Calculated properties

crystal & space group & functional & result \\
\hline
cesium metavanadate (CsVO3) & Pbcm, no. 57 & r2SCAN + SOC & valence-band spin-splitting energy 0.00 meV; linear-in-k valence-band spin-splitting parameter 0.00 eV Å; CB spin splitting 0.00 meV; spin-splitting strength α in the conduction band 0.00 eV Å \\
Rb2PdI3Br & Amm2, no. 38 & r2SCAN + SOC & valence-band spin-splitting energy 7 meV; linear-in-k valence-band spin-splitting parameter 0.15 eV Å; CB spin splitting 0.00 meV \\
calcium indium gallium oxide (CaInGaO4) & Cmcm, no. 63 & r2SCAN + SOC & valence-band spin-splitting energy 0.00 meV; linear-in-k valence-band spin-splitting parameter 0.00 eV Å; CB spin splitting 0.00 meV; spin-splitting strength α in the conduction band 0.00 eV Å \\
zinc palladium oxide (Zn2PdO4) & P4_122, no. 91 & r2SCAN + SOC & valence-band spin-splitting energy 12 meV; CB spin splitting 6 meV; spin-splitting strength α in the conduction band 0.09 eV Å \\
K2Mg2Si2O7 & P-31m, no. 162 & r2SCAN + SOC & valence-band spin-splitting energy 0.00 meV; linear-in-k valence-band spin-splitting parameter 0.00 eV Å; CB spin splitting 0.00 meV; spin-splitting strength α in the conduction band 0.00 eV Å \\
lutetium zirconium oxide (Lu4Zr3O12) & P1, no. 1 & r2SCAN + SOC & valence-band spin-splitting energy 34 meV; CB spin splitting 4 meV \\
ordered Rb1.5Li0.5ZnF4 & P-3m1, no. 164 & r2SCAN + SOC & valence-band spin-splitting energy 0.00 meV; linear-in-k valence-band spin-splitting parameter 0.00 eV Å; CB spin splitting 0.00 meV; spin-splitting strength α in the conduction band 0.00 eV Å \\
Cs2SiSe3 & C2/m & r2SCAN + SOC & valence-band spin-splitting energy 0.00 meV; linear-in-k valence-band spin-splitting parameter 0.00 eV Å; CB spin splitting 0.00 meV; spin-splitting strength α in the conduction band 0.00 eV Å \\
C7H4BrNO3 & P21/c & r2SCAN + SOC & valence-band spin-splitting energy 0.00 meV; linear-in-k valence-band spin-splitting parameter 0.00 eV Å; CB spin splitting 0.00 meV; spin-splitting strength α in the conduction band 0.00 eV Å \\
barium calcium tin antimonide (BaCaSnSb2) & Cmc2_1, no. 36 & r2SCAN + SOC & valence-band spin-splitting energy 76 meV; CB spin splitting 140 meV \\
rubidium strontium cadmium fluoride (Rb3SrCd2F9) & P-3m1, no. 164 & r2SCAN + SOC & valence-band spin-splitting energy 0.00 meV; linear-in-k valence-band spin-splitting parameter 0.00 eV Å; CB spin splitting 0.00 meV; spin-splitting strength α in the conduction band 0.00 eV Å \\
BaSrYNbO6 & F-43m, no. 216 & r2SCAN + SOC & valence-band spin-splitting energy 0.00 meV; spin-orbit split-off energy of the conduction band 0.077 eV; CB spin splitting 0.00 meV \\
C4H4AgF4N2NbO & Cmce & r2SCAN + SOC & valence-band spin-splitting energy 0.00 meV; linear-in-k valence-band spin-splitting parameter 0.00 eV Å; CB spin splitting 0.00 meV; spin-splitting strength α in the conduction band 0.00 eV Å \\
Sr10(PO4)6S & P-3 & r2SCAN + SOC & valence-band spin-splitting energy 0.00 meV; linear-in-k valence-band spin-splitting parameter 0.00 eV Å; CB spin splitting 0.00 meV; spin-splitting strength α in the conduction band 0.00 eV Å \\
potassium copper palladium selenide (KCuPdSe5) & P2_1/m, no. 11 & r2SCAN + SOC & valence-band spin-splitting energy 0.00 meV; linear-in-k valence-band spin-splitting parameter 0.00 eV Å; CB spin splitting 0.00 meV; spin-splitting strength α in the conduction band 0.00 eV Å \\
potassium lead tantalum sulfide (K3Pb2TaS6) & C2/m, no. 12 & r2SCAN + SOC & valence-band spin-splitting energy 0.00 meV; linear-in-k valence-band spin-splitting parameter 0.00 eV Å; CB spin splitting 0.00 meV; spin-splitting strength α in the conduction band 0.00 eV Å \\
MgZnGeO4 & P4122 & r2SCAN + SOC & valence-band spin-splitting energy 0.00 meV; CB spin splitting 0.00 meV \\
bismuth indium sulfide (BiInS3) & Ama2, no. 40 & r2SCAN + SOC & valence-band spin-splitting energy 17 meV; CB spin splitting 7 meV; spin-splitting strength α in the conduction band 0.32 eV Å \\
Sc2W3O12 & P2/c & r2SCAN + SOC & valence-band spin-splitting energy 0.00 meV; linear-in-k valence-band spin-splitting parameter 0.00 eV Å; CB spin splitting 0.00 meV; spin-splitting strength α in the conduction band 0.00 eV Å \\
RbAg2NbBr8 & P-1 & r2SCAN + SOC & valence-band spin-splitting energy 0.00 meV; linear-in-k valence-band spin-splitting parameter 0.00 eV Å; CB spin splitting 0.00 meV; spin-splitting strength α in the conduction band 0.00 eV Å \\
boron triiodide (BI3) & P6_3/m, no. 176 & r2SCAN + SOC & valence-band spin-splitting energy 0.00 meV; linear-in-k valence-band spin-splitting parameter 0.00 eV Å; CB spin splitting 0.00 meV; spin-splitting strength α in the conduction band 0.00 eV Å \\